| Formula | Symmetry | Theory | Result |
|---|---|---|---|
| YRb2P2S7 | C2, no. 5 | r2SCAN+rVV10 | NN P–S separation 1.99 angstrom; NN Y–S separation 2.78 angstrom; NN Rb–S separation 3.32 angstrom |
| D011 nickel trialuminide | - | r2SCAN | NN Ni–Al separation 2.43 angstrom |
| Pd4MnTi3 | P4/mmm, no. 123 | r2SCAN | NN Ti–Pd separation 2.61 angstrom; NN Ti–Mn separation 2.76 angstrom |
| IrLi2NaCl6 | R3, no. 146 | r2SCAN | NN Ir–Cl separation 2.35 angstrom; NN Li–Cl separation 2.48 angstrom; NN Na–Cl separation 2.69 angstrom |
| VAlCe2O6 | P2_1/c, no. 14 | r2SCAN+U | NN Al–O separation 1.88 angstrom; NN V–O separation 1.98 angstrom; NN Ce–O separation 2.40 angstrom |
| In2Pt9Hf | P4/mmm, no. 123 | r2SCAN | NN Hf–Pt separation 2.80 angstrom; Pt–Pt nearest-neighbor distance 2.80 angstrom; NN Pt–In separation 2.82 angstrom |
| Mn2OF3 | Cmcm, no. 63 | r2SCAN+U | NN Mn–O separation 1.90 angstrom; NN Mn–F separation 2.02 angstrom |
| Cd2OS | I-42d, no. 122 | r2SCAN | NN Cd–O separation 2.21 angstrom; NN Cd–S separation 2.54 angstrom |
| TaZr3Sc2N6 | C2/m, no. 12 | r2SCAN | NN Ta–N separation 2.21 angstrom; NN Sc–N separation 2.23 angstrom; NN Zr–N separation 2.28 angstrom |
| YTl2NaBr6 | P2_1/c, no. 14 | r2SCAN+rVV10 | NN Y–Br separation 2.78 angstrom; NN Na–Br separation 2.88 angstrom; NN Tl–Br separation 3.27 angstrom |
| PrCeLi2O2Te2 | P4mm, no. 99 | r2SCAN | NN Ce–O separation 2.38 angstrom; NN Pr–O separation 2.40 angstrom; NN Li–Te separation 2.73 angstrom |
| LaCrN3 | C2/c | r2SCAN | NN Cr–N separation 1.63 angstrom; NN La–N separation 2.42 angstrom |